Calculated properties

Na(100)/MnPt(001)
functional: r²SCAN+rVV10
work of separation (WoS): 1.95 J m-2
minimum interfacial distance: 2.87 Å
contact potential difference V_CPD: -2.49 eV

NbO2 in I41/amd, No. 141
functional: r²SCAN
volume-normalised absorption cross-section of a small spherical particle in water over 400–700 nm: 43 μm²/μm³
volume-normalised absorption cross-section of a small spherical particle in water over 700–1350 nm: 3.4 μm²/μm³

SrPd4CuIn2 in R-3m, No. 166
functional: r²SCAN
DOS at E_F: 0.45 per eV per atom

Fm-3m NaBr(100) on R-3m NaYS2(10-14)
functional: r²SCAN+rVV10 with HSE06 band edges
VBO (NaBr − NaYS2): -1.42 eV
CBO (NaBr − NaYS2): 0.738 eV

In5Bi in R32, No. 155
functional: r²SCAN
zz component of the Bi electric-field-gradient tensor in its principal axis system: -24.4 ×10²¹ V/m²
electric field gradient asymmetry η at the bismuth nucleus: 0.00
magnitude of C_Q(Bi): 249 MHz
highest Bi NQR frequency: 41.5 MHz

ScZr5Ir6 in C2/m, No. 12
functional: r²SCAN
DOS at E_F: 0.62 per eV per atom

junction between AlAs0.125P0.3125Sb0.5625 and AlAs0.4375P0.125Sb0.4375, strained to InP (001)
functional: HSE06 + SOC
CBO (AlAs0.4375P0.125Sb0.4375 − AlAs0.125P0.3125Sb0.5625): 0.010 eV
VBO (AlAs0.125P0.3125Sb0.5625 − AlAs0.4375P0.125Sb0.4375): 0.047 eV
calculated band gap of AlAs0.125P0.3125Sb0.5625: 1.425 eV
calculated band gap of AlAs0.4375P0.125Sb0.4375: 1.482 eV

AgAuTeS3 in P21/m
functional: r²SCAN
formation energy from the elements: -0.1 eV/atom

BaCeCuS3 in Cmcm, No. 63
functional: r²SCAN+rVV10 shifted to the HSE06 gap
calculated onset–gap separation (E_onset − E_gap): 0.85 eV
photon energy at which the direct absorption coefficient reaches 10 μm⁻¹: 4.69 eV
direct-transition absorption coefficient α(589 nm): 0.00 per μm
ideal solar cell efficiency for a 0.5 μm thick absorber with direct absorption only: 8.2 %

CoPd6Cu in P4/mmm, No. 123
functional: r²SCAN
ρ × λ (worst axis): 9.04 ×10⁻¹⁶ Ω m²
spin polarisation of the current: 29 %

Cs2MnCdBr6 in P-6m2, 2 + 2 superlattice
functional: r²SCAN+rVV10
remark: not the ground state; doubtful
hole eff. mass (directional harmonic avg.): 1.500 m_0

Zr2TiS4Se2 in Cm, No. 8, sheet, 1L
functional: r²SCAN+D3(BJ)
remark: doubtful
cleaving energy: 0.4 J m-2

Sc2Rh3In in P4/mmm, No. 123
functional: r²SCAN
number of electrons in occupied 5p states per In atom: 2.1
In 5p-band center vs. E_F (occupied states): -3.85 eV

GaPTeSe3 in P1
functional: r²SCAN+rVV10
E above hull: 59 meV per atom
cohesion energy: 3.13 eV/atom
density: 4.67 g/cc
DFT+SOC formation energy: -0.267 eV/atom

Ca2NCl in P63/mmc
functional: PET-OMat-S (machine-learned potential)
atomic volume: 19 Å³/atom

NaLaPo2 in R-3m
functional: r²SCAN+rVV10
atomic volume: 36 Å³/atom

Rb3Rh2Br9 in P63/mmc, No. 194
functional: r²SCAN+rVV10
E above hull: 0.0 meV per atom
cohesion energy: 3.17 eV/atom
density: 4.67 g/cc

Nd2Fe2O3Se2 in I4/mmm, at 300 K
functional: r²SCAN
third-order force as a percentage of the second-order force for classical thermal displacements: 19
100 × τ_4ph⁻¹/τ_total⁻¹ for heat-carrying modes: 16
coherence contribution to lattice thermal conductivity in percent: 4

BaRuSn4 in I4/mcm, No. 140, 99Ru Mössbauer spectrum
functional: r²SCAN
isomer shift (IS) at the Ru site relative to Ru metal: -0.63 mm/s
Ru quadrupole coupling constant: 0.07 mm/s
zz component of the Ru electric-field-gradient tensor in its principal axis system: 0.96 ×10²¹ V/m²
electric field gradient asymmetry η at the ruthenium nucleus: 0.00

CuAu3(100)/rhombohedral InSe(0001)
functional: r²SCAN+rVV10
remark: this method failed a lab check: work of separation
work of separation (WoS): 0.702 J m-2

Fe5Al8 in I-43m, dilute Se solute
functional: r²SCAN
remark: it replaces Al; with a chemical potential of -0.25 eV for the replaced atom
solution energy relative to the elemental solute: 1.65 eV

Sc3ZrSn2N2 in P3m1
functional: r²SCAN
Sc-3d N(E_F) per eV per Sc atom: 0.46
Zr-4d N(E_F) per eV per Zr atom: 0.83
Sn-5s N(E_F) per eV per Sn atom: 0.023
Sn-5p N(E_F) per eV per Sn atom: 0.21
N-2p N(E_F) per eV per N atom: 0.050

C10H8BiCl3N2 in P-1, No. 2
functional: r²SCAN+rVV10 shifted to the HSE06 gap
refractive index n (λ → ∞): 1.90
ion-clamped dielectric constant: 3.63
n(589 nm): 1.97
long-wavelength refractive-index anisotropy: 0.255
birefringence at a wavelength of 589 nm: 0.295
constringence: 18

Li4Sr3As2P2 in Immm
functional: r²SCAN
atomic volume: 21 Å³/atom